Calculated properties

GGA-PBEsol predicts that Sb4Sn7Ge (P2) has a volume of the conventional unit cell (12 atoms) of 319.5 Å³.
r2SCAN+rVV10 gives monoclinic Tl$_{3}$La$_{2}$AcSe$_{6}$ (C2/m) a volume of the conventional unit cell (Z = 2) of 777.4 Å³.
PET-OMAD-S+D3(BJ) (machine-learned potential) predicts that rhombohedral CNH$_{6}$F (R3m) has a volume of the conventional unit cell (hexagonal axes, Z = 3) of 216.5 Å³.
GGA-PBEsol predicts that monoclinic Sb$_{2}$Ga$_{2}$PAs$_{3}$ (Pm) has a volume of the conventional unit cell of 204.9 Å³ and a number of formula units Z of 1.
GGA-PBE gives rhombohedral SnSi$_{3}$ (R3m) a volume of the conventional unit cell (hexagonal axes) of 576.5 Å³ and a number of formula units Z of 6.
AM05 predicts that α-sodium azide has a volume of the conventional unit cell of 122.3 Å³ and a number of atoms in the cell of 8.
GFN1-xTB (tight binding) gives Ge5C (I-4m2) a volume of the conventional unit cell (Z = 2) of 242.7 Å³ and a volume per atom of 20.22 Å³.
PET-OMAD-S+D3(BJ) (machine-learned potential) gives SiS2 (P42/nmc) a volume of the conventional unit cell of 115.8 Å³ and a number of formula units Z of 2.